Simulation summary

crystal, space group, case, method, result
GeSi64, P-43m, -, r2SCAN meta-GGA, energy above hull (E_hull) 70 meV per atom; atomization energy per atom 4.59 eV/atom; DOS at the Fermi level 0.25 per eV per atom; Sommerfeld parameter γ from the bare DOS at EF 37.7 mJ/(mol K²); ρ 2.38 g/cm^3
LaCu9Zn2, I41/amd, -, r2SCAN meta-GGA, energy above hull (E_hull) 23 meV per atom; atomization energy per atom 3.61 eV/atom; DOS at the Fermi level 0.45 per eV per atom; Sommerfeld parameter γ from the bare DOS at EF 12.7 mJ/(mol K²); ρ 8.33 g/cm^3
NiPd5As, P4/mmm, -, r2SCAN meta-GGA, energy above hull (E_hull) 41 meV per atom; atomization energy per atom 4.20 eV/atom; DOS at the Fermi level 0.37 per eV per atom; Sommerfeld parameter γ from the bare DOS at EF 6.09 mJ/(mol K²); ρ 10.37 g/cm^3
MnNi4Rh, C2/m, -, r2SCAN meta-GGA, energy above hull (E_hull) 45 meV per atom; atomization energy per atom 4.64 eV/atom; DOS at the Fermi level 0.73 per eV per atom; Sommerfeld parameter γ from the bare DOS at EF 10.32 mJ/(mol K²); ρ 9.29 g/cm^3
TiFe2Al, P4/mmm, -0.75% biaxial strain in the (100) plane, PBEsol+DMFT, electronic specific heat coefficient Cel/T 15.924 mJ/(mol K²)
CsCl-type RuSi, Pm-3m, -, r2SCAN meta-GGA, heat capacity Cv at 50 K 4.8 J/(mol K); heat capacity Cv at 100 K 20.0 J/(mol K); heat capacity Cv at 200 K 37.8 J/(mol K); heat capacity Cv at 298 K 43.8 J/(mol K); heat capacity Cv at 600 K 48.2 J/(mol K); heat capacity Cv at 1000 K 49.2 J/(mol K)
K2AgCaBr5, Cmc21, -, r2SCAN+rVV10, S_vib(50 K) 90.9 J/(mol K); S_vib(100 K) 199.8 J/(mol K); S_vib(200 K) 339.3 J/(mol K); S_vib(298 K) 424.8 J/(mol K); S_vib(600 K) 580.5 J/(mol K); S_vib(1000 K) 694.8 J/(mol K)
V5Se4, I4/m, +0.75% biaxial strain in the (001) plane, PBEsol+DMFT, electronic specific heat coefficient Cel/T 24.201 mJ/(mol K²)